Computed values

Task: estimate the r²SCAN result for AlMn<sub>9</sub> [P4/nmm, tetragonal] (element: Al).
Answer: E<sub>surf</sub> for the lowest-energy termination of the most easily formed face 1.20 J/m^2, electron work function for the energetically most favorable surface orientation and termination 3.84 eV and top-view Al coverage of the most stable facet 82 %